Simulation summary

SevenNet-l3i5 (machine-learned potential) predicts that NiAg5 (Cmmm) has a unit cell volume of 203.4 Å³, a number of atoms in the cell of 12 and a volume per atom of 16.95 Å³.